First-principles data

According to DFT-r2SCAN, BeSiN₂ (No. 115) has a volume of the unit cell of 33.16 Å³, a number of atoms in the cell of 4 and a volume per atom of 8.290 Å³.
At the DFT-r2SCAN level, Mn2Au3Si (Fd-3m) shows a unit-cell volume (96 atoms) of 1507 Å³ and a volume per atom of 15.70 Å³.
According to r2SCAN+U+rVV10, FeCoHoCl₇ (No. 5) has a volume of the conventional unit cell (Z = 4) of 903.2 Å³.
At the DFT-PBE level, Ti₂PbSrO₆ (No. 123) shows a unit cell volume (Z = 1) of 123.5 Å³.
At the DFT-r2SCAN level, La2TiNiO6 (Fm-3m) shows a cell volume V of 475.6 Å³ and a number of formula units Z of 4.
At the r2SCAN+rVV10 level, Ga₃Y₂Ge₃ (No. 38) shows a unit-cell volume (Z = 2) of 331.7 Å³.
At the DFT-r2SCAN level, RuPtGa2 (P4/mmm) shows a cell volume (Z = 1) of 56.00 Å³.
At the MACE-MPA-0 (machine-learned potential) level, Si₃Fe (No. 225) shows a unit-cell volume of 195.9 Å³ and a number of formula units Z of 4.
According to DFT (LDA), AlLuLa₂O₆ (No. 148) has a volume of the conventional unit cell (hexagonal axes, 30 atoms) of 368.3 Å³ and a volume per atom of 12.28 Å³.
According to DFT-r2SCAN, Tl2CuO4 (Cmce) has a cell volume of 356.7 Å³ and a number of formula units Z of 4.
At the DFT-r2SCAN level, ZrFe2Si2 (I4/mmm) shows a volume of the conventional unit cell (10 atoms) of 142.7 Å³.
According to HSE06+D3(BJ), VWS₃Se (No. 156) has a volume of the unit cell of 102.4 Å³ and a number of formula units Z of 1.
According to SevenNet-0 (machine-learned potential), ordered Mg₀.₅Zn₀.₅O (No. 187) has a unit cell volume (4 atoms) of 46.26 Å³.
At the DFT-PBEsol level, beta-MoSi₂ shows a unit cell volume (Z = 3) of 119.2 Å³.
At the PET-OMat-S+D3(BJ) (machine-learned potential) level, SrH2S2 (P-3m1) shows a cell volume V (5 atoms) of 105.3 Å³.
According to DFT (LDA), HfTeSe₂S₂ (No. 2) has a unit cell volume of 283.4 Å³ and a number of atoms in the cell of 12.
According to SevenNet-l3i5+D3(BJ) (machine-learned potential), Sb₈S₉ (No. 166) has a unit cell volume (hexagonal axes, Z = 3) of 1220 Å³ and a volume per atom of 23.93 Å³.
At the r2SCAN+U level, Mn₃NiO₈ (No. 166) shows a cell volume V (hexagonal axes, 36 atoms) of 385.6 Å³.
According to WC, Rb₃SeO₄F (No. 215) has a volume of the conventional unit cell of 189.8 Å³, a number of formula units Z of 1 and a volume per atom of 21.09 Å³.
At the DFT-r2SCAN level, SnAlF₅ (No. 4) shows a unit-cell volume of 188.2 Å³ and a number of atoms in the cell of 14.
According to r2SCAN+U, V₂ZrO₇ (No. 166) has a unit cell volume (hexagonal axes, 30 atoms) of 595.2 Å³.
At the AM05 level, MgCdSi2Sb4 (I-4) shows a cell volume of 482.2 Å³ and a number of formula units Z of 2.
At the DFT-HSE06 level, orthorhombic Sr₂Si shows a conventional cell volume of 400.6 Å³, a number of atoms in the cell of 12 and a volume per atom of 33.38 Å³.
According to MACE-MPA-0+D3(BJ) (machine-learned potential), Cu₂Sc₂Sr₃O₅Te₂ (No. 139) has a unit cell volume of 477.1 Å³ and a number of formula units Z of 2.